Calculated properties

crystal  space group  case  functional  remark  result
β-trisilicon tetranitride  P6_3/m  P on the Si site neighboring O on the N site  hybrid DFT (HSE06)  shallow levels aren't counted  highest stable charge 2 e
wurtzite AlN  P63mc  Ca on Al's site next to Ca on Al's site  hybrid DFT (HSE06)  shallow levels aren't counted  highest stable charge 2 e; lowest stable charge -2 e
MgO  Fm-3m  F on O's site next to Sc on Mg's site  hybrid DFT (HSE06)  shallow levels aren't counted  highest stable charge 2 e; lowest stable charge 0 e
m-zirconium oxide  -  F interstitial defect neighboring Mg on the Zr site  hybrid DFT (HSE06)  Mg_Zr–F_i(-1) can rearrange into a lower defect; Mg_Zr–F_i can rearrange into a lower defect; shallow levels aren't counted  highest stable charge -1 e
Cu2O  Pn-3m  vacancy of Cu next to a vacancy of O  hybrid DFT (HSE06)  shallow levels aren't counted  highest stable charge 0 e; lowest stable charge -1 e
HfO2  Pca21  F on O's site next to La on Hf's site  hybrid DFT (HSE06)  the host may rearrange around F_O–La_Hf(+2); shallow levels aren't counted  highest stable charge 2 e
2H-tungsten(IV) selenide  -  P on the Se site neighboring Mo on the W site  hybrid DFT (HSE06)  shallow levels aren't counted  highest stable charge 0 e; lowest stable charge -1 e